First-principles data

[DFT-PBEsol] Ba4Al6O12Te (I-43m): volume of the conventional unit cell (46 atoms) = 880.7 Å³, volume per atom = 19.15 Å³
[DFT-r2SCAN] hexagonal Y3Co7B2 (P6_3/mmc): cell volume (Z = 2) = 316.3 Å³
[MACE-MPA-0 (machine-learned potential)] monoclinic Ta2NbMoC4 (C2/m): unit cell volume (16 atoms) = 178.3 Å³, volume per atom = 11.14 Å³
[DFT-r2SCAN] trigonal Na2Se (P-3m1) (remark: doubtful): volume of the unit cell = 87.65 Å³, number of formula units Z = 1
[vdW-DF-cx] scacchite (MnCl2) (R-3m): cell volume (hexagonal axes) = 203.6 Å³, number of formula units Z = 3, volume per atom = 22.62 Å³
[DFT-r2SCAN] tetragonal ScVRh4Ga2 (P4/mmm): conventional cell volume = 113.9 Å³, number of atoms in the cell = 8, volume per atom = 14.24 Å³
[vdW-DF2] HgZnTe2 (P3m1): cell volume = 146.3 Å³, number of atoms in the cell = 4, volume per atom = 36.59 Å³
[DFT-r2SCAN] LiRu2O4 (Pnma): unit-cell volume = 283.1 Å³, number of formula units Z = 4